HSE (25% exact exchange in Si, 33% in Ge) defect energies in mass action predicts that Ge:Ga,Sn grown at 750 °C with [Ga] = 10^20.41 cm⁻³ and [Sn] = 10^20 cm⁻³ has a log10 hole carrier concentration (cm-3) of 20.41 and a log10 of the solubility limit in cm⁻³ of 20.60.

HSE (33% exact exchange) defect energies in mass action gives 30% AlAs-alloyed GaAs:Mg (N_Mg = 10^18 cm⁻³, T_growth = 800 °C, anion share = 0.5) a log10 hole carrier concentration (cm-3) of 17.88, a log₁₀(compensating charge density/cm⁻³) of 13.58 and a dopant supersaturation of -0.218 eV.

VASP (PBEsol with hybrid band edges) predicts that sodium-doped SnS with a dopant concentration of 10^19.2 cm⁻³, grown at 500 °C and anion share 0.9 has a log10 hole carrier concentration (cm-3) of 19.33, an acceptor ionization energy of 0.00140 eV, a log₁₀(compensating charge density/cm⁻³) of 13.08, a log10 of the solubility limit in cm⁻³ of 20.20 and a dopant supersaturation of -0.331 eV.

VASP (PBEsol with hybrid band edges) predicts that Ga-doped Ge with a doping level of 10^20.3 cm⁻³ and a growth temperature of 700 °C has a log10 hole carrier concentration (cm-3) of 20.30 and a log10 of the solubility limit in cm⁻³ of 20.49.

VASP (PBEsol with hybrid band edges) predicts that beryllium-doped BAs with a dopant concentration of 10^19.2 cm⁻³, annealed at 575 °C after growth at 825 °C, an anion share of 1 and a hydrogen partial pressure of 10^−3.5 bar has a log10 hole carrier concentration (cm-3) of 19.20 and a dopant supersaturation of 0.0782 eV.

Our DFT code (r2SCAN) predicts that GaSb, doped with 10^20.62 cm⁻³ Zn and 10^20.3 cm⁻³ Te, grown at 700 °C with anion share 0.9 has a log10 hole carrier concentration (cm-3) of 20.34, a log₁₀(compensating charge density/cm⁻³) of 19.44, a log10 of the solubility limit in cm⁻³ of 20.93 and a dopant supersaturation of -0.0160 eV.

Our DFT code (r2SCAN) predicts that a 4H-SiC crystal grown in hydrogen (10^−1 bar, 2200 °C, anion share 0.9) with Al incorporated at 10^20.3 cm⁻³ (remark: hydrogen from H2 or its compound with the anion, whichever gives it the lower chemical potential) has a log10 hole carrier concentration (cm-3) of 20.11, a log₁₀(compensating charge density/cm⁻³) of 16.2 and a dopant supersaturation of -0.344 eV.

VASP (PBEsol with hybrid band edges) predicts that CuInSe2–30% CuGaSe2 solid solution with 10^18 cm⁻³ Zn doping, grown at 900 °C (Cu share 1, anion share 1) has a log10 hole carrier concentration (cm-3) of 18.23 and a dopant supersaturation of -0.925 eV.

VASP (PBEsol) gives sodium-doped CdTe with a dopant concentration of 10^16.9 cm⁻³, grown at 650 °C and anion share 1 a log10 hole carrier concentration (cm-3) of 17.54, an acceptor ionization energy of 0.0498 eV and a log₁₀(compensating charge density/cm⁻³) of 15.37.

VASP (PBEsol) predicts that GaSe, doped with 10^17 cm⁻³ Cd, grown at 700 °C with anion share 1 has a log10 hole carrier concentration (cm-3) of 16.93, a log₁₀(compensating charge density/cm⁻³) of 15.61 and a dopant supersaturation of -0.157 eV.

Our DFT code (r2SCAN) predicts that B-doped Si with a doping level of 10^18.5 cm⁻³ and a growth temperature of 1200 °C has a log10 hole carrier concentration (cm-3) of 18.50, an acceptor ionization energy of 0.0274 eV and a dopant supersaturation of -0.579 eV.

VASP (PBEsol with hybrid band edges) predicts that (Na, Pb)-codoped SnSe (10^18.5 and 10^19.4 cm⁻³, respectively) grown at 300 °C and an anion share of 1 has a log10 hole carrier concentration (cm-3) of 18.51, an acceptor ionization energy of 0.00163 eV and a dopant supersaturation of -0.204 eV.